PBEsol run on In3Al5Sb8 [Cm] finished: cell volume V = 993.7 Å³, number of formula units Z = 2
r2SCAN run on Al8O48RhY23 [P1] finished: unit-cell volume (Z = 1) = 1038 Å³
r2SCAN run on In3Al2PAs4 [R3m] finished: unit cell volume (hexagonal axes) = 768.8 Å³, number of formula units Z = 3
PBEsol run on Al3Ga2P2Sb3 [R3m] finished: unit-cell volume (hexagonal axes) = 756.7 Å³, number of formula units Z = 3, volume per atom = 25.22 Å³
r2SCAN run on Os2Re2Ru [P63/mmc] finished: unit cell volume = 141.7 Å³, number of atoms in the cell = 10
SevenNet-0 (machine-learned potential) run on GaB2Al3As6 [P31m] finished: unit cell volume = 240.3 Å³, number of formula units Z = 1, volume per atom = 20.02 Å³
r2SCAN run on GaLiPtTi [P4/nmm] finished: unit cell volume = 120.3 Å³, number of formula units Z = 2
r2SCAN run on Au4Pt4Zr [I4/mmm] finished: unit-cell volume (Z = 2) = 300.9 Å³
r2SCANh run on MgN2Zr [I41/amd] finished: cell volume (Z = 4) = 182.1 Å³, volume per atom = 11.38 Å³
r2SCAN run on N3NaZr2 [I4/mmm] finished: unit cell volume = 184.2 Å³, number of atoms in the cell = 12
r2SCAN run on BaCu2GaSe4 [I-42m] finished: cell volume V = 386.1 Å³, number of atoms in the cell = 16
r2SCAN+D4 run on Ag2TeBr6 [R-3] finished: conventional cell volume (hexagonal axes) = 799.7 Å³, number of formula units Z = 3